Simulation summary

NiO2 (nickel(IV) oxide) [Cmcm] by PBE+D3(BJ) => volume of the unit cell 111.8 Å³, number of formula units Z 4, volume per atom 9.317 Å³
NbMnFe [Imma] by r²SCAN => volume of the unit cell (12 atoms) 165.6 Å³
Ta2O5 (ditantalum pentoxide) [Cmmm] by r²SCAN => volume of the unit cell (14 atoms) 193.0 Å³, volume per atom 13.79 Å³
CaFeOTe [P21/m] by HSE => volume of the unit cell 165.6 Å³, number of formula units Z 2
Ge2Mg4PdPt [P-6m2] by PET-OMat-S (machine-learned potential) => volume of the unit cell 144.9 Å³, number of atoms in the cell 8
CCrNaO7P [P21] by r2SCAN+U => volume of the unit cell 279.6 Å³, number of atoms in the cell 22
4H-Ag [P63/mmc] by LAK => volume of the unit cell 77.38 Å³, number of atoms in the cell 4
Cl6MoRb [Cm] by r2SCAN+U+rVV10 => volume of the unit cell 465.8 Å³, number of atoms in the cell 16
C4Ta3W [Pm-3m] by GGA-PBE => volume of the unit cell (8 atoms) 87.23 Å³
chalcopyrite zinc tin antimonide by GGA-PBEsol => volume of the unit cell 497.2 Å³, number of formula units Z 4
Cl4IrOTl [C2/m] by r2SCAN+rVV10 => volume of the unit cell (14 atoms) 302.8 Å³, volume per atom 21.63 Å³
Ba3Al2(PO4)4 [P-1] by r²SCAN => volume of the unit cell 724.5 Å³, number of atoms in the cell 50
AuPd2V [P4/mmm] by MS1 => volume of the unit cell 59.05 Å³, number of formula units Z 1
SrBi2O4 [C2/m] by PET-OMAD-S+D3(BJ) (machine-learned potential) => volume of the unit cell (28 atoms) 461.7 Å³, volume per atom 16.49 Å³
Ba2Br2CNP [Cm] by r²SCAN => volume of the unit cell (Z = 2) 429.3 Å³, volume per atom 30.66 Å³
KO3Ru [R-3] by r2SCAN+rVV10 => volume of the unit cell (hexagonal axes, Z = 6) 429.9 Å³
TiN (titanium(III) nitride) [P-62m] by HSE => volume of the unit cell 61.78 Å³, number of atoms in the cell 6, volume per atom 10.30 Å³
ordered AuIn0.5Ga0.5O2 [Pnnm] by LDA => volume of the unit cell 205.9 Å³, number of atoms in the cell 16
GaSb (gallium(III) antimonide) by GGA-PBEsol => volume of the unit cell (Z = 4) 228.4 Å³
ScAl5N6 [P-4m2] by PET-OMat-S (machine-learned potential) => volume of the unit cell (12 atoms) 135.3 Å³
SC16 gallium monoarsenide [Pa-3] by bond-order (force field) => volume of the unit cell 333.6 Å³, number of formula units Z 8
Ge2PTi3Zr3 [P-62m] by GGA-PBEsol => volume of the unit cell (9 atoms) 153.4 Å³
α-molybdic anhydride by r2SCAN+D4 => volume of the unit cell (Z = 4) 201.1 Å³
CGe2Si4Sn [Cm] by HSE (remark: doubtful: the cell isn't fully relaxed) => volume of the unit cell (16 atoms) 305.5 Å³, volume per atom 19.09 Å³